formula & space group & case & theory & remark & result \\
\hline
La2IrRhP2O2 & P-4m2 & In substituting for Rh, 1 in 4 & SOGGA11 & doubtful: it includes the strain energy of another functional's geometry & ΔE$_{sub}$ 2.9 eV \\
RbNa2Si17 & Fd-3m & - & DFT (r2SCAN) & - & electric field gradient V$_{zz}$ at Rb 0.00 ×10²¹ V/m²; electric field gradient V$_{zz}$ at Na -0.23 ×10²¹ V/m²; asymmetry parameter η of the Na EFG tensor 0.00; Na quadrupolar coupling magnitude 0.578 MHz; highest Na NQR frequency 0.289 MHz \\
CaMoO3 & P21/c & - & r2SCAN+U & - & phonon free energy at 50 K 63 meV atom⁻¹; phonon free energy at 100 K 62 meV atom⁻¹; phonon free energy at 200 K 53 meV atom⁻¹; phonon free energy at 298 K 37 meV atom⁻¹; phonon free energy at 600 K -49 meV atom⁻¹; phonon free energy at 1000 K -219 meV atom⁻¹ \\
Sc$_{2}$LaP$_{3}$ & No. 164 & - & DFT (r2SCAN) & - & orbital-resolved DOS at E$_{F}$ for La 5d (eV⁻¹ per La atom) 0.12; orbital-resolved DOS at E$_{F}$ for La 4f (eV⁻¹ per La atom) 0.027; orbital-resolved DOS at E$_{F}$ for Sc 3d (eV⁻¹ per Sc atom) 0.087; orbital-resolved DOS at E$_{F}$ for P 3p (eV⁻¹ per P atom) 0.085 \\
ScCrN2 & R-3m & - & DFT (r2SCAN) & - & electric field gradient V$_{zz}$ at Sc 0.086 ×10²¹ V/m²; asymmetry parameter η of the Sc EFG tensor 0.82; Sc quadrupolar coupling magnitude 0.455 MHz; highest Sc NQR frequency 0.090 MHz; electric field gradient V$_{zz}$ at Cr -0.43 ×10²¹ V/m²; asymmetry parameter η of the Cr EFG tensor 0.79 \\
FeNbP$_{2}$ & No. 62 & - & DFT (r2SCAN) & - & unscreened plasma frequency 2.53 eV; √⟨v_F²⟩ 2.72 ×10⁵ m/s; product of electrical resistivity ρ and carrier mean free path λ 23.8 ×10⁻¹⁶ Ω m²; min. plasma freq. 2.12 eV; maximum plasma energy ħω_p 2.74 eV; best-axis ρλ 18.8 ×10⁻¹⁶ Ω m² \\
scandium tellurate (Sc$_{2}$TeO$_{6}$) & No. 136 & point defect $\mathrm{Sb_{Te}}$ & hybrid DFT (HSE06) & further charges may be stable & (-1/0) level relative to the valence band maximum 0.32 eV; (-1/0) level's depth below the conduction band minimum 4.02 eV \\
CuY$_{3}$SiS$_{7}$ & No. 173 & point defect $\mathrm{Cu_{Y}}$ & r2SCAN with HSE06 band edges & - & zero-phonon line for electron capture in charge state -1 1.38 eV; d$_{FC}$ (electron capture, initial charge state -1) 0.43 eV; 300 K emission peak width (FWHM) for capture of a CBM electron by the -1 charge state 0.36 eV \\
GaIr$_{4}$La$_{2}$Sb$_{3}$ & No. 115 & - & DFT (r2SCAN) & metallic, and in good metals electrons carry most of the heat & B/G ratio 2.99; longitudinal wave velocity 4.25 km/s; transverse elastic wave velocity v$_{t}$ 2.05 km/s; average acoustic velocity 2.30 km/s; T$_{Debye}$ 248 K; minimum lattice thermal conductivity κ$_{min}$ 0.61 W m⁻¹ K⁻¹ \\
Mn0.75Sc0.25IrSi & Pnma & random alloy & DFT (r2SCAN) & - & mixing energy per atom (ΔE$_{mix}$) 18.9 meV atom⁻¹; regular solution parameter Ω 0.302 eV per shared site; mass density 10.28 g/cm³; deviation from Vegard's law, (V − V$_{Vegard}$)/V$_{Vegard}$ 0.4 % \\
CuAu-ordered Ga$_{0.5}$Al$_{0.5}$As & No. 115 & positive charge carriers (holes) & r2SCAN+SOC & - & peak relaxation-time-normalized power factor at 300 K with S at least 100 μV K⁻¹ in absolute value 8.0 ×10¹⁰ W/(m K² s); peak relaxation-time-normalized power factor at 600 K with S at least 100 μV K⁻¹ in absolute value 33 ×10¹⁰ W/(m K² s) \\
Y$_{2}$PbTe$_{4}$ & No. 62 & - & hybrid DFT (HSE06) & - & calculated E$_{g}$ 1.9 eV \\
glassy SiN$_{1.333}$ & - & point defect $\mathrm{Ca_{i}}$, site-averaged & DFT (r2SCAN) & the same calculation in HSE06 failed its lab check in oxides; a learned potential made the glass & (+1/+2) level relative to the valence band maximum 1.61 eV; (0/+1) level relative to the valence band maximum 1.65 eV; (0/+2) level relative to the valence band maximum 1.63 eV \\
InCrB$_{2}$O$_{6}$ & No. 148 & - & r2SCAN+U & - & In 5s orbital occupancy per atom 0.5; occupied In 5s band center relative to the valence band maximum -6.13 eV; In 5p orbital occupancy per atom 0.7; occupied In 5p band center relative to the valence band maximum -4.61 eV; Cr 3d orbital occupancy per atom 4.0; occupied Cr 3d band center relative to the valence band maximum -2.03 eV \\
ordered Mg$_{0.25}$Cd$_{0.75}$Te & No. 38 & - & SCAN+rVV10 & - & calculated E$_{g}$ 1.4 eV \\
ZB indium(III) phosphide & - & ($\mathrm{Be_{In}}$–$\mathrm{O_{P}}$) defect complex & hybrid DFT (HSE06) & - & (0/+2) level relative to the valence band maximum 0.31 eV; (0/+2) level's depth below the conduction band minimum 1.04 eV \\
P-421c Pd4S(100) on Fm-3m CaO(100) & - & - & r2SCAN+rVV10 with HSE06 band edges & this method failed a lab check: a barrier's change between two metals on one substrate & E$_{c}$ − E$_{F}$ at the interface 2.94 eV; E$_{F}$ − E$_{v}$ at the interface 2.37 eV \\
TlBr$_{2}$ & No. 52 & n-type carriers & r2SCAN+SOC & - & peak thermoelectric power factor per relaxation time at 300 K 7.5 ×10¹⁰ W/(m K² s); peak thermoelectric power factor per relaxation time at 600 K 16 ×10¹⁰ W/(m K² s); peak thermoelectric power factor per relaxation time at 900 K 21 ×10¹⁰ W/(m K² s) \\
RbCrF4 & P4/mbm & - & r2SCAN+U & - & formation energy from the elements -3.1 eV atom⁻¹ \\
cesium auride (CsAu) & No. 63 & - & DFT (r2SCAN) & - & effective mass of electrons along the crystallographic c axis 0.25 mₑ; electron effective mass m$_{e}$* along the b direction 0.25 mₑ; conduction-band effective mass along a 0.40 mₑ \\
Ge/In0.3125Ga0.6875As on Ge(110) & - & - & HSE06+SOC & - & valence band offset (Ge relative to In$_{0.3125}$Ga$_{0.6875}$As) 0.393 eV; calculated bandgap of Ge 0.716 eV; calculated bandgap of In$_{0.3125}$Ga$_{0.6875}$As 0.903 eV \\
lammerite (Cu3(AsO4)2) & P21/c & (010) surface, ending in 2 O over Cu, from the bulk band edges & DFT (r2SCAN) & - & E$_{vac}$ − E$_{VBM}$ 6.9 eV \\
C$_{8}$H$_{9}$NOS & No. 2 & under 3 GPa & GW (G0W0 from r2SCAN) & - & calculated lowest direct bandgap 5.574 eV \\
ZnGeAs$_{2}$(101) (I$\bar{4}$2d) covered by CdSnP$_{2}$(101) (I$\bar{4}$2d), fit 3 & - & - & hybrid DFT (HSE06) & not checked against measurements & valence band offset (CdSnP$_{2}$ relative to ZnGeAs$_{2}$) -0.40 eV; conduction band offset (CdSnP$_{2}$ relative to ZnGeAs$_{2}$) -0.24 eV \\